Compound & Space group & System & Method & Remark & Result & observed \\
\hline
cubic Zr$_{4}$GaN$_{3}$ & Pm$\bar{3}$m & - & TM & - & average volume per atom 14.0 A^3/atom & - \\
monoclinic Cs$_{2}$PbCeSe$_{4}$ & P2/m & - & r2SCAN+SOC & - & energy separation of the spin-split valence bands 0.00 meV; spin-splitting parameter α of the valence band 0.00 eV Å; conduction-band spin splitting 0.00 meV; conduction-band spin-splitting coefficient α 0.00 eV Å & - \\
tetragonal CuAgZn$_{6}$ & P4/mmm & - & r²SCAN & - & CIELAB lightness L* 87; CIELAB a* 0.00; CIELAB yellow-blue coordinate b* -1; CIELAB chroma C* 1 & - \\
orthorhombic Cr$_{2}$RuRh & Pmmn & - & r²SCAN & - & d ln μ/d ln V of the magnetic moment μ 1.52; bulk modulus −V(∂P/∂V) 196 GPa & - \\
Sc3Hf2Co2Pd4In2Sb3 & I-4m2 & - & r2SCAN+rVV10 & - & B$_{0}$ 118 GPa & - \\
SnAg$_2$BeSe$_4$ & I-42m, #121 & +2% (001) biaxial strain & LDA & - & calculated band gap E$_{g}$ 0.00 eV & - \\
monoclinic Cu$_{2}$Sb$_{2}$S$_{5}$ & C2/m & - & r2SCAN+rVV10 & - & real dielectric function ε$_{1}$(633 nm) 7.7; imaginary permittivity ε″ at 633 nm 5.1 & - \\
Ca3Si2As4 & C2/c & - & r²SCAN & - & electric field gradient V$_{zz}$ at Si -3.01 ×10²¹ V/m²; asymmetry parameter of the electric field gradient at Si 0.51 & - \\
ZnNiGe2O6 & C2/c & start: r²SCAN & spin-polarised G₀W₀@r2SCAN (with r2SCAN+U's spin-orbit coupling added) & - & G0W0 quasiparticle band gap including spin-orbit coupling (r2SCAN starting point) 3.56 eV; energy separation between spin-up and spin-down conduction band minima from single-shot GW on r2SCAN with SOC 0.00 eV; onset of unoccupied d states measured from the conduction band bottom (G0W0+SOC, r2SCAN starting point) 1.53 eV & - \\
monoclinic C$_{11}$H$_{12}$O$_{4}$ & Cc & - & r2SCAN+rVV10 & - & n-type DOS effective mass 8.6 m₀; conduction band effective density of states N$_{c}$ at 300 K 6.3e+20 per cm³; energy separation to the next conduction band 0.01 eV; hole eff. mass 18 m₀; hole density-of-states effective mass 9.3 m₀; 300 K effective density of valence-band states N$_{V}$ 7.1e+20 per cm³ & - \\
tetragonal CaAgBiO$_{4}$ & I$\bar{4}$ & - & PBEsol & - & formation energy -1.10 eV atom⁻¹ & - \\
Er5Ga3 on 4H-SiC(000-1) & - & - & r2SCAN with HSE06 band edges & this method failed its lab check; 4f levels left out & φ$_{Bn}$ 1.92 eV; φ$_{Bp}$ 1.22 eV & - \\
Ni3Sn4 & C2/m & -3.6% uniaxial strain along [100] & HSE06 & - & calculated band gap E$_{g}$ 0.00 eV & unstrained Ni3Sn4 (C2/m): band gap 0 eV (metallic, no gap) \\
tetragonal MgZr$_{2}$Ni$_{2}$ & P4/mbm & - & r²SCAN & - & ε$_{2}$^inter(3 eV) 17; ε$_{2}$^inter(5 eV) 7.0 & - \\
tetragonal Nb$_{2}$Co & I4/mcm & - & r²SCAN & - & formation energy -0.09 eV atom⁻¹ & - \\
orthorhombic Sr$_{6}$In$_{2}$Ga & Fmmm & - & r²SCAN & - & elastic stiffness C11 43.8 GPa; elastic stiffness C12 13.3 GPa; elastic stiffness C13 7.9 GPa; elastic stiffness C22 27.9 GPa; elastic stiffness C23 13.2 GPa; elastic stiffness C33 44.8 GPa & - \\
MgAgSn & I4/mmm & - & r²SCAN & - & average Bader volume per Mg atom 6.6 Å³; average Bader volume per Ag atom 24.5 Å³; average Bader volume per Sn atom 33.9 Å³ & - \\
orthorhombic W$_{4}$NbC$_{5}$ & Amm2 & - & r²SCAN & - & λ$_{ep}$ 0.291; conduction-electron mean free path at 300 K 10.44 nm & - \\
Ba6YCu3O11 & Cm & - & r²SCAN & - & average volume per atom 16.9 A^3/atom & - \\
orthorhombic CaTi$_{2}$O$_{5}$ & Pbam & antisite titanium on the calcium sublattice & r2SCAN with HSE06 band edges & further charges may be stable & transition level ε(2+/3+) measured from the VBM 1.10 eV; transition level ε(2+/3+) measured down from the CBM 3.19 eV; transition level ε(+/2+) measured from the VBM 3.47 eV & - \\
tetragonal HgAl$_{2}$Se$_{4}$ & P$\bar{4}$2m & - & PET-OMat-S (machine-learned potential) & - & formation energy -0.67 eV atom⁻¹ & - \\
monoclinic Zr$_{4}$NiPtGe$_{2}$Si$_{2}$ & Cm & - & PET-OMat-S (machine-learned potential) & - & polycrystalline shear wave velocity 3.015 km s⁻¹; θ$_{D}$ from the mean sound velocity 388.5 K & - \\
orthorhombic Mn$_{2}$TeSe$_{2}$ & Immm & - & r²SCAN & - & average Bader volume per Mn atom 11.8 Å³; average Bader volume per Te atom 37.1 Å³; average Bader volume per Se atom 28.7 Å³ & - \\
monoclinic C$_{7}$H$_{8}$N$_{2}$O & P2$_{1}$ & - & r2SCAN+rVV10 & - & hole effective mass along the b axis 2.4 m₀; hole eff. mass (a direction) 2.5 m₀ & - \\